Calculated properties

At the r²SCAN + SOC level, n-type carriers in Sn2Sb2Te4S (space group P-3m1, #164) (remark: The undoped crystal's own electrons and holes change the coefficient by 10 μV/K or more up to 10¹⁸ per cm³ at 300 K, up to 10¹⁹ at 600 K and up to 10²⁰ at 900 K, and the second set's often at heavier doping and lower temperature too. Those values, of which some even have their sign reversed, hang on the gap, and on giving electrons and holes the same relaxation time. r2SCAN usually makes a gap too narrow. HSE06 gives these bands a gap of 0.11 eV) shows a Seebeck coefficient S at T = 600 K and doping concentration 1e+18 cm⁻³ of 15 μV/K, a Seebeck coefficient S at T = 600 K and doping concentration 1e+19 cm⁻³ of -179 μV/K and a Seebeck coefficient S at T = 600 K and doping concentration 1e+20 cm⁻³ of -168 μV/K. According to r²SCAN + SOC, electrons in RbAlO2 (space group Fd-3m) has a Seebeck coefficient S at T = 600 K and doping concentration 1e+18 cm⁻³ of -464 μV/K, a Seebeck coefficient S at T = 600 K and doping concentration 1e+19 cm⁻³ of -270 μV/K and a Seebeck coefficient S at T = 600 K and doping concentration 1e+20 cm⁻³ of -104 μV/K. At the r²SCAN + SOC level, p-type carriers in zirconium phosphite (space group P-3, #147) shows a Seebeck coefficient S at T = 600 K and doping concentration 1e+18 cm⁻³ of 738 μV/K, a Seebeck coefficient S at T = 600 K and doping concentration 1e+19 cm⁻³ of 540 μV/K, a Seebeck coefficient S at T = 600 K and doping concentration 1e+20 cm⁻³ of 342 μV/K and a Seebeck coefficient S at T = 600 K and doping concentration 1e+21 cm⁻³ of 149 μV/K. According to r²SCAN + SOC, n-type carriers in Al2SeS2 (space group I41md, #109) has a Seebeck coefficient S at T = 600 K and doping concentration 1e+18 cm⁻³ of -465 μV/K, a Seebeck coefficient S at T = 600 K and doping concentration 1e+19 cm⁻³ of -271 μV/K and a Seebeck coefficient S at T = 600 K and doping concentration 1e+20 cm⁻³ of -107 μV/K.